KNbSe2 in #11
functional: r2SCAN+rVV10
cell volume V (Z = 2): 183.8 Å³

Al2PbBr6 in #146
functional: r2SCAN+D3(BJ)
cell volume V (hexagonal axes, Z = 3): 904.8 Å³

HfTiSnSe3S3 in #8
functional: HSE06+D3
cell volume V (18 atoms): 426.6 Å³
volume per atom: 23.70 Å³

YbYI5 in #12
functional: r2SCAN+rVV10
cell volume V (Z = 4): 1142 Å³

RhPtGa4 in #123
functional: DFT (r2SCAN)
cell volume V: 102.2 Å³
number of formula units Z: 1

Tl3LaTm2Te6 in #12
functional: r2SCAN+rVV10
cell volume V (Z = 2): 830.2 Å³

TiVGe2Si2 in F222
functional: DFT (r2SCAN)
cell volume V (Z = 4): 339.3 Å³

Cu2Hf3F15 in P2/m
functional: DFT (r2SCAN)
cell volume V (Z = 1): 354.6 Å³

MgGeN2 in #156
functional: DFT (LDA)
cell volume V: 46.73 Å³
number of atoms in the cell: 4
volume per atom: 11.68 Å³

BaSrTa2Ir2 in #99
functional: DFT (PBEsol)
cell volume V: 154.7 Å³
number of formula units Z: 1

Rb2PBr5 in I4mm
functional: hybrid DFT (HSE06)
cell volume V (Z = 2): 591.4 Å³

zincblende NbN
functional: DFT (PBE)
cell volume V: 107.3 Å³
number of formula units Z: 4